Calculated properties

Formula	Symmetry	Method	Remark	Result
Zr$_2$Cu	P6$_3$/mmc	DFT (r2SCAN)	-	magnetic moment per formula unit 1.4 μB
BeZn$_2$AsP	R3m	DFT (r2SCAN)	-	total spin moment per formula unit 0.00 μB
NaLiLa$_6$Co$_4$Zn$_2$B$_4$	P4mm	r2SCAN+rVV10	the magnetic order is undecided	total magnetic moment 0.41 μB per formula unit
Zn$_3$Si$_7$P$_6$	P$\bar{4}$2m	LAK	-	total spin moment 0.00 μB per formula unit
HgZn$_{34}$PtTe$_{36}$	Cm	r2SCAN+rVV10	the magnetic order is undecided	magnetic moment 1.99 μB per formula unit
NiCo$_2$F$_8$	P1	r2SCAN+U	-	total spin moment 0.00 μB/formula unit
GdCoAl5	P4/mmm	DFT (PBEsol)	other calculations of this phase find no net moment	magnetic moment 7.00 μB/formula unit
ramsdellite MnO2	Pnma	r2SCAN+U+rVV10	-	total spin moment per formula unit 0.00 μB
olivine-type CaYGaO4	Pnma	DFT (r2SCAN)	-	magnetic moment 0.00 μB per formula unit
Ba$_2$CaMoO$_6$	Fm$\bar{3}$m	DFT (r2SCAN)	-	net moment m per formula unit 0.00 μB
Sc$_3$CoIn$_2$	P4/mmm	DFT-LDA	-	net magnetic moment 0.00 μB per formula unit
Ag2HgSnSe4	I-4	r2SCAN+rVV10	-	magnetic moment per formula unit 0.00 μB
NpIr$_2$Ge$_2$	I4/mmm	r2SCAN+SOC	other calculations of this phase find no net moment	net magnetic moment 3.95 μB per formula unit
CuMg$_2$AlSe$_4$	I$\bar{4}$2m	r2SCAN+rVV10	-	net magnetic moment 0.00 μB per formula unit
BaMgSiO4	P63	DFT (PBE)	-	magnetic moment 0.00 μB per formula unit
BaWCu2	Pmmn	DFT (r2SCAN)	-	total spin moment 0.00 μB per formula unit
Zn$_2$Ga$_3$Ge$_5$	P$\bar{3}$m1	DFT (PBEsol)	-	total spin moment 0.00 μB per formula unit
CsBaVF$_7$	Cmcm	DFT (r2SCAN)	another spin order may be lower	net moment per formula unit 1.0 μB
ThTe	Pm-3m	DFT (r2SCAN)	-	magnetic moment 0.00 μB/formula unit
AgFe$_2$SbTe$_4$	Ama2	r2SCAN+rVV10	not the ground state	magnetic moment 7.87 μB/formula unit
Ni4AlSi3	Pm	DFT (r2SCAN)	-	total spin moment per formula unit 0.00 μB
SrCaAl$_4$	F$\bar{4}$3m	DFT (r2SCAN)	-	total magnetic moment 0.00 μB/formula unit
La$_2$I$_2$Cl	R$\bar{3}$m	r2SCAN+rVV10	-	total spin moment 0.00 μB per formula unit
FeB-type ThSi	-	DFT (r2SCAN)	-	total magnetic moment 0.00 μB/formula unit